Calculated properties

## Cr3B4 (Immm)
revPBE+D3 results
conventional cell volume: 107.4 Å³
number of formula units Z: 2

## antiperovskite Mn3CuN (Pm-3m)
r2SCAN results
conventional cell volume: 60.95 Å³
number of atoms in the cell: 5

## Hf3TiC4 (Pmmm)
LDA results
conventional cell volume: 91.83 Å³
number of formula units Z: 1

## Al5Ge (Cmmm)
MACE-MPA-0 (machine-learned potential) results
conventional cell volume: 201.1 Å³
number of formula units Z: 2

## Zn2GaNO2 (Cmc21)
r2SCAN results
conventional cell volume: 280.8 Å³
number of atoms in the cell: 24

## Pb6SiO8 (F-43m)
LDA results
conventional cell volume (60 atoms): 1134 Å³

## AlTaNi2 (P4/mmm)
PBEsol results
conventional cell volume: 51.01 Å³
number of atoms in the cell: 4

## Li2VCoAs2 (P-4m2)
PBE results
conventional cell volume: 91.74 Å³
number of formula units Z: 1

## AgGaTeS (I212121)
r2SCAN results
conventional cell volume (Z = 4): 411.4 Å³

## KPdI3 (P2/m)
r2SCAN results
conventional cell volume: 442.7 Å³
number of formula units Z: 2

## Na4Sr2TiAs4 (Cc)
HSE06 results
conventional cell volume (44 atoms): 1203 Å³

## Ti4CS (I-4m2)
PBE results
conventional cell volume (Z = 2): 185.6 Å³

## LiLaV2O7 (I-4m2)
PBEsol results
conventional cell volume: 255.9 Å³
number of atoms in the cell: 22
volume per atom: 11.63 Å³

## RbVI3 (P63/mmc)
r2SCAN results
remark: not the ground state
conventional cell volume (Z = 2): 392.7 Å³

## Pb2TiRuO6 (P4/mmm)
MACE-MPA-0 (machine-learned potential) results
conventional cell volume (10 atoms): 126.8 Å³
volume per atom: 12.68 Å³

## CuGe3 (P-3m1)
r2SCAN results
conventional cell volume (80 atoms): 1600 Å³
volume per atom: 20.00 Å³

## Al2PBi (I-42d)
r2SCAN results
conventional cell volume (16 atoms): 408.0 Å³
volume per atom: 25.50 Å³

## MgY2HfO6 (R-3)
HSE06 results
conventional cell volume (hexagonal axes, Z = 3): 375.4 Å³
volume per atom: 12.51 Å³

## ScReB4 (Pbam)
r2SCAN results
conventional cell volume: 231.6 Å³
number of formula units Z: 4

## ZrSi2 (Cmmm)
WC results
conventional cell volume: 201.0 Å³
number of atoms in the cell: 12

## AgAl2In3Se8 (P-4)
WC results
conventional cell volume: 368.2 Å³
number of atoms in the cell: 14

## Ta6Ni8Os8Be7 (Fm-3m)
r2SCAN results
conventional cell volume (Z = 4): 1424 Å³
volume per atom: 12.28 Å³

## Ni3Au3InSn (Pmm2)
PBEsol results
conventional cell volume (Z = 1): 133.1 Å³

## MgNi4As2 (P42/mnm)
r2SCAN results
conventional cell volume (Z = 2): 186.1 Å³